K2HgSnPo4 [I-42m] was studied in DFT-HSE06, where its calculated smallest valence-to-conduction band separation at the same k-point equals 0.79 eV and its calculated energy gap including spin-orbit interaction equals 0.00 eV.
KMgBiCl₆ [P312] was studied in LMBJ, where its calculated Eg (direct) equals 5.078 eV.
The (110) face of TiV₂Mo [Fm3̄m] (6.5-Å-thick slab) was studied in HSEsol, where its calculated bandgap equals 0.00 eV.
BaSrCu4V4O16 [I-42d] was studied in DFT-r2SCAN, where its net magnetization equals 0.00 μB/atom.
Within DFT-r2SCAN, SrPd₃Al₅ [Cmcm] is found to have a second-order elastic constant C44 of 20.4 GPa, a second-order elastic constant C55 of 37.5 GPa and a second-order elastic constant C66 of 51.9 GPa.
Cd4BeTe5 [I-4] was studied in HSE06 with spin–orbit coupling, where its intrinsic Seebeck coefficient at 900 K with DOS scattering equals -932 μV K⁻¹.
Within r²SCAN+rVV10 with HSE06 band edges, Al on W's site in 2H-WS2 [P63/mmc] (remark: further charges may be stable) is found to have a ZPL position for electron capture by a center of charge 0 of 1.20 eV, a lattice relaxation energy for electron capture by the 0 charge state of 0.06 eV, an emission maximum assuming radiative electron capture by a center of charge 0 of 1.14 eV and a full width at half maximum of the emission band at 300 K for electron capture at charge 0 of 0.13 eV.
Within r²SCAN+rVV10, NaBaYBr₆ [P3̄1c] is found to have a Vzz at the Na nucleus of 0.043 ×10²¹ V/m², an EFG asymmetry parameter η at the Na site of 0.00, an absolute value of the nuclear quadrupole coupling constant of sodium of 0.108 MHz, a highest-frequency Na NQR line of 0.054 MHz, a Vzz at the Ba nucleus of 0.69 ×10²¹ V/m² and an EFG asymmetry parameter η at the Ba site of 0.00.
Within DFT-r2SCAN, 3R-CuRhO₂ is found to have a 3d-projected electron count per Cu site in the occupied bands of 9.6, a normalized first moment of the occupied Cu 3d projected density of states about the VBM of -1.86 eV, a 4d-projected electron count per Rh site in the occupied bands of 7.3, a normalized first moment of the occupied Rh 4d projected density of states about the VBM of -2.49 eV, a 2p-projected electron count per O site in the occupied bands of 4.9 and a normalized first moment of the occupied O 2p projected density of states about the VBM of -5.43 eV.
SrGe2 [Pnma] was studied in DFT-HSE06, where its calculated smallest valence-to-conduction band separation at the same k-point equals 0.99 eV.
K₂ZrO₃ [Pnma] was studied in DFT-r2SCAN, where its second-order elastic constant C44 equals 19.8 GPa, its second-order elastic constant C55 equals 30.4 GPa and its second-order elastic constant C66 equals 16.2 GPa.
Zr₃CuAuIn [P4/mmm] (SL with (m, n) = (1, 1)) was studied in BEEF-vdW, where its calculated bandgap equals 0.00 eV.
Within DFT-PBEsol, CaSb₂O₄ [I4/mmm] is found to have a conduction-band effective mass of 0.29 m_e.
Within DFT-r2SCAN, Cd₄ZnS₄Se [R3m] (+3.6% biaxial strain in (0001), no Poisson relaxation) (remark: without LO-TO splitting) is found to have a highest optical phonon frequency at Γ of 299 cm⁻¹.
Within DFT-r2SCAN, CuSc₃O₆ [R3] (remark: the magnetic order is undecided) is found to have a net magnetization of 0.20 μB/atom.
Within DFT-r2SCAN, LiGdRhSb [F-43m] is found to have an energy above the convex hull of 46 meV/atom, a cohesive energy of 4.28 eV atom⁻¹, a theoretical density of 8.76 g/cc and a formation energy per atom including spin-orbit coupling of -0.886 eV atom⁻¹.